| compound | symmetry | functional | result |
|---|---|---|---|
| KGe3P3 | Pmc21 | DFT-PBE | unit cell volume 370.6 Å³; number of formula units Z 2; volume per atom 26.47 Å³ |
| LiCu3 | I4/mmm | hybrid DFT (HSE06) | cell volume V 97.47 Å³; number of atoms in the cell 8; volume per atom 12.18 Å³ |
| Rb2Tl2Br5 | Ima2 | r²SCAN+rVV10 | cell volume V (36 atoms) 1464 Å³ |
| PbHg2ZnTe2S2 | Pmm2 | DFT (r2SCAN) | unit cell volume 248.3 Å³; number of formula units Z 1 |
| ZrCo3Ge2Si2 | Pm | SG4 | unit cell volume 107.3 Å³; number of formula units Z 1 |
| bct Si | I4/mmm | DFT (r2SCAN) | volume of the conventional unit cell 170.8 Å³; number of atoms in the cell 8 |
| In4N2PAs | Pmm2 | DFT-PBEsol | conventional cell volume (8 atoms) 164.5 Å³; volume per atom 20.57 Å³ |
| LaY3Zr4O14 | R-3m | SevenNet-0+D3(BJ) (machine-learned potential) | cell volume V (hexagonal axes) 897.5 Å³; number of atoms in the cell 66 |